crystal & space group & theory & remark & result \\
\hline
orthorhombic NbPd$_2$Pt & Pmmn, No. 59 & r²SCAN & - & unit cell volume 123.5 Å³; number of formula units Z 2; volume per atom 15.44 Å³ \\
B2 TiCo & - & r²SCAN & - & unit cell volume (Z = 1) 26.69 Å³ \\
tetragonal K$_2$NaLiSe$_2$ & P$\bar{4}$m2, No. 115 & r²SCAN & - & volume of the conventional unit cell (6 atoms) 160.5 Å³ \\
rhombohedral YSc$_3$O$_6$ & R3, No. 146 & GGA-PBE & - & unit-cell volume (hexagonal axes, 30 atoms) 375.6 Å³ \\
tetragonal ZrTiO$_4$ & I4$_1$/amd, No. 141 & MACE-MPA-0+D3(BJ) (machine-learned potential) & - & cell volume V (24 atoms) 300.4 Å³ \\
monoclinic Sr$_2$Ca$_2$IBr$_7$ & Cm, No. 8 & HSE06+D3 & - & unit cell volume 897.6 Å³; number of formula units Z 2; volume per atom 37.40 Å³ \\
β-AgLi & Pm$\bar{3}$m, No. 221 & rSCAN & - & conventional cell volume (Z = 1) 31.30 Å³ \\
rhombohedral Fe$_8$Pt & R$\bar{3}$, No. 148 & r²SCAN & - & unit-cell volume (hexagonal axes) 329.1 Å³; number of atoms in the cell 27 \\
tetragonal La$_2$Zn$_3$GaGe$_4$ & P$\bar{4}$m2, No. 115 & r²SCAN & - & unit-cell volume 202.8 Å³; number of atoms in the cell 10; volume per atom 20.28 Å³ \\
orthorhombic TiSb$_2$P$_2$ & Amm2, No. 38 & HSE & - & conventional cell volume (Z = 2) 210.9 Å³ \\
monoclinic Mo$_{10}$AlSn & C2/m, No. 12 & PET-MAD-S 1.6 (machine-learned potential) & - & conventional cell volume (Z = 2) 382.0 Å³ \\
Ni7Ge & Pmm2 & MACE-MPA-0 (machine-learned potential) & - & unit cell volume (Z = 1) 89.00 Å³ \\
CSi2 & Imma & GGA-PBEsol & - & conventional cell volume (Z = 4) 145.6 Å³ \\
ordered Mg$_{0.25}$Cd$_{0.75}$Se$_{0.25}$S$_{0.25}$Te$_{0.5}$ & Pm & HSE12 & - & volume of the conventional unit cell 242.8 Å³; number of atoms in the cell 8 \\
orthorhombic CeNi$_4$Al & Cmmm, No. 65 & r²SCAN & - & volume of the unit cell 168.5 Å³; number of formula units Z 2 \\
orthorhombic YScAl$_2$N$_4$ & Fmmm, No. 69 & SevenNet-0 (machine-learned potential) & - & unit-cell volume 704.9 Å³; number of formula units Z 8 \\
LaGdPd6 & Fm-3m & r²SCAN & - & unit-cell volume (32 atoms) 574.4 Å³ \\
cubic BAsO$_3$ & P2$_1$3, No. 198 & r²SCAN & - & volume of the unit cell 448.4 Å³; number of atoms in the cell 20 \\
fcc In & - & r²SCAN & - & volume of the conventional unit cell 105.3 Å³; number of atoms in the cell 4 \\
monoclinic Ti$_4$PdCo & P2/m, No. 10 & EAM (force field) & - & unit cell volume 98.41 Å³; number of formula units Z 1; volume per atom 16.40 Å³ \\
tetragonal LaMnMg$_2$ & P4/mmm, No. 123 & MACE-MPA-0 (machine-learned potential) & - & unit-cell volume 93.91 Å³; number of formula units Z 1 \\
rhombohedral Mn$_4$GeTe$_5$ & R$\bar{3}$m, No. 166 & GGA-PBEsol & not the ground state & unit cell volume (hexagonal axes) 686.7 Å³; number of atoms in the cell 30 \\
tetragonal LiFeF$_4$ & I4$_1$md, No. 109 & r²SCAN+rVV10 & - & volume of the conventional unit cell (24 atoms) 253.0 Å³ \\
Sr3Ag2O5 & Immm & HSE & - & unit cell volume 307.0 Å³; number of formula units Z 2 \\
monoclinic Ge$_2$BiSe$_3$ & C2/m, No. 12 & r²SCAN+rVV10 & - & volume of the unit cell 678.5 Å³; number of atoms in the cell 24; volume per atom 28.27 Å³ \\
trigonal Ga$_2$AlPAs$_2$ & P3m1, No. 156 & r²SCAN & - & cell volume V (Z = 1) 131.8 Å³ \\
hexagonal ScZrN & P$\bar{6}$m2, No. 187 & GGA-PBEsol & - & cell volume (Z = 2) 92.86 Å³ \\
tetragonal PrMg$_2$PdSi & I4/mmm, No. 139 & r²SCAN & - & cell volume (20 atoms) 412.2 Å³; volume per atom 20.61 Å³ \\
tetragonal Au$_2$CuIn & I4/mmm, No. 139 & r²SCAN & - & cell volume V (8 atoms) 135.8 Å³; volume per atom 16.97 Å³ \\
cubic TiAuGa & F$\bar{4}$3m, No. 216 & r²SCAN & - & volume of the conventional unit cell (Z = 4) 221.5 Å³ \\
monoclinic Be$_2$Zn$_4$Te$_2$SSe$_3$ & Cm, No. 8 & GGA-PBEsol & - & unit-cell volume 523.3 Å³; number of atoms in the cell 24 \\
cubic Mo$_3$Ir & Pm$\bar{3}$n, No. 223 & r²SCAN & - & unit cell volume (8 atoms) 123.0 Å³; volume per atom 15.37 Å³ \\